DFT results

Task: estimate the r2SCAN result for Zr2Co3Ga (P6_3/mmc).
Answer: electric field gradient V_zz at Zr -0.07 ×10²¹ V/m², η_Q(Zr) 0.00, size of the Zr NMR quadrupolar coupling C_Q 0.304 MHz, maximum zirconium nuclear quadrupole resonance (NQR) frequency 0.091 MHz, electric field gradient V_zz at Co -2.10 ×10²¹ V/m² and η_Q(Co) 0.88

Q: What does HSE06 give for Zn2SnSe4 (I-4)?
A: The computed smallest direct band-gap energy E_g,dir is 1.77 eV, the computed E_g^SOC is 1.63 eV and the computed smallest same-k valence-to-conduction gap with SOC is 1.63 eV.

Q: What does r2SCAN give for Ca4Y3ScSe8 (R-3m)?
A: The Ca 3d PDOS at E_F (states/eV/Ca atom) is 0.29, the Y 4d PDOS at E_F (states/eV/Y atom) is 0.99, the Sc 3d PDOS at E_F (states/eV/Sc atom) is 1.76 and the Se 4p PDOS at E_F (states/eV/Se atom) is 0.063.

Q: What does r2SCAN give for MoPt6Zn (P4/mmm)?
A: The N(E) within ~0.2 eV of E_F is 0.642 states/eV per atom.

Q: What does r2SCAN give for LaPdGa6 (P4/mmm)?
A: The net spin moment is 0.00 μB/atom.

Task: estimate the r2SCAN result for holmium tantalate (HoTaO4) (C2/c).
Answer: electric field gradient V_zz at Ta -26.0 ×10²¹ V/m², η_Q(Ta) 0.23, size of the Ta NMR quadrupolar coupling C_Q 1992 MHz and maximum tantalum nuclear quadrupole resonance (NQR) frequency 424 MHz

Q: What does r2SCAN give for NdMn6Ge6 (P6/mmm)?
A: The ω_p is 1.96 eV, the v_F,rms is 2.71 ×10⁵ m/s, the ρλ is 37.4 ×10⁻¹⁶ Ω m², the lowest free-carrier plasma energy is 1.23 eV, the plasma frequency along the direction where it is highest is 2.24 eV and the figure of merit ρλ along the optimal transport axis is 29.7 ×10⁻¹⁶ Ω m².

Task: estimate the r²SCAN+rVV10 with HSE06 band edges result for MgS(100) with a Pb2ZrTiO6(110) [perovskite (100)] overlayer.
Answer: valence band offset E_v(film) − E_v(substrate) -0.77 eV